Simulation summary

Q: What does MS0 give for NiWSe4 (P2/c)?
A: The density of electronic states g(E) within roughly 0.4 eV on either side of the Fermi level is 0.605 states/eV per atom.

Task: estimate the r²SCAN+SOC result for Zn substituting for Pd (site 1 of 4) in Ca2Pd9Bi (P4/mmm) (1 in 18).
Answer: density of electronic states g(E) within roughly 0.4 eV on either side of the Fermi level 0.553 states/eV per atom

Q: What does r2SCAN meta-GGA give for a neutral Vac_In center in V₃InC₂ (#194) (48-atom host supercell)?
A: The density of electronic states g(E) within roughly 0.4 eV on either side of the Fermi level is 0.614 states/eV per atom.

Q: What does DFT-LDA give for a neutral S_Se center in V₅Se₂S₂ (#12) (27-atom host supercell)?
A: The density of electronic states g(E) within roughly 0.4 eV on either side of the Fermi level is 0.720 states/eV per atom.

Task: estimate the OFR2 result for Sn2CdTeS2 (Cmcm).
Answer: density of electronic states g(E) within roughly 0.4 eV on either side of the Fermi level 0.101 states/eV per atom

Task: estimate the vdW-DF2 result for WTiMo2S8 (P-6m2).
Answer: density of electronic states g(E) within roughly 0.4 eV on either side of the Fermi level 0.189 states/eV per atom

Task: estimate the r2SCAN meta-GGA result for ZrIr₂SiGe (#107) (lattice parameters set to ZrNi₂SiGe values).
Answer: density of electronic states g(E) within roughly 0.4 eV on either side of the Fermi level 0.297 states/eV per atom

Q: What does r2SCAN meta-GGA give for CoNi3Cu2 (P-3m1)?
A: The density of electronic states g(E) within roughly 0.4 eV on either side of the Fermi level is 0.872 states/eV per atom, the degree of spin polarisation around EF is -64.82 %, the polycrystalline shear modulus in the Voigt-Reuss-Hill approximation is 79.87 GPa, the modulus of elasticity (Hill average) is 210.9 GPa, the elastic stiffness coefficient c11 is 341.6 GPa and the elastic stiffness coefficient c12 is 146.7 GPa.

Task: estimate the GGA-PBEsol result for Sb substituting for Sn in Ba3Pt4Sn4 (I-43m) (12.5% Sb).
Answer: density of electronic states g(E) within roughly 0.4 eV on either side of the Fermi level 0.577 states/eV per atom

Q: What does DFT-LDA give for ordered SnSSe₀.₅Te₀.₅ (#1)?
A: The density of electronic states g(E) within roughly 0.4 eV on either side of the Fermi level is 0.197 states/eV per atom.

Q: What does HSE06 hybrid DFT give for MoRh₆Ga (#123)?
A: The density of electronic states g(E) within roughly 0.4 eV on either side of the Fermi level is 0.435 states/eV per atom.

Task: estimate the GGA-PBEsol result for TiNbCo₅Al (#123).
Answer: density of electronic states g(E) within roughly 0.4 eV on either side of the Fermi level 0.618 states/eV per atom, degree of spin polarisation around EF -19.73 % and highest spin moment of any atom 0.488 μB

Task: estimate the SOGGA11 result for a Pt_Cu center in MgLaCu₂Si₂ (#12) (1/8 substitution).
Answer: density of electronic states g(E) within roughly 0.4 eV on either side of the Fermi level 0.380 states/eV per atom

Q: What does GGA-PBEsol give for Sc substituting for Mg in Ca2MgCu4 (I4/mcm) (1 in 4)?
A: The density of electronic states g(E) within roughly 0.4 eV on either side of the Fermi level is 0.530 states/eV per atom.

Task: estimate the DFT-LDA result for Sn₃VS₇Te (#156).
Answer: density of electronic states g(E) within roughly 0.4 eV on either side of the Fermi level 0.253 states/eV per atom, degree of spin polarisation around EF 66.50 % and highest spin moment of any atom 1.330 μB

Q: What does OFR2 give for a neutral Mg_Ga center in SrMg₂AuGa (#107) (25-atom host supercell)?
A: The density of electronic states g(E) within roughly 0.4 eV on either side of the Fermi level is 0.550 states/eV per atom.